First-principles data

r2SCAN predicts that wadeite-type K2TiSi3O9 has a centre of the most intense infrared absorption band of 959 cm⁻¹, a maximum IR mode intensity of 3993 km/mol, a sum of infrared (IR) band intensities of 14884 km/mol and a highest polar LO phonon frequency of 1133 cm⁻¹.
r2SCAN predicts that O5 Ta2 [Pbam] has a centre of the most intense infrared absorption band of 624 cm⁻¹, a maximum IR mode intensity of 3407 km/mol, a sum of infrared (IR) band intensities of 11431 km/mol and a highest polar LO phonon frequency of 1025 cm⁻¹.
r2SCAN predicts that CaSnS3 [R-3] has a centre of the most intense infrared absorption band of 250 cm⁻¹, a maximum IR mode intensity of 1141 km/mol, a sum of infrared (IR) band intensities of 2434 km/mol and a highest polar LO phonon frequency of 347 cm⁻¹.
r2SCAN gives La6WO12 [R-3] a centre of the most intense infrared absorption band of 276 cm⁻¹, a maximum IR mode intensity of 5740 km/mol, a sum of infrared (IR) band intensities of 21575 km/mol and a highest polar LO phonon frequency of 635 cm⁻¹.
r2SCAN+U and HSE06 gives Bi1 Cr2 O8 Sb1 [Cmmm] a centre of the most intense infrared absorption band of 472 cm⁻¹, a maximum IR mode intensity of 3515 km/mol, a sum of infrared (IR) band intensities of 9435 km/mol and a highest polar LO phonon frequency of 731 cm⁻¹.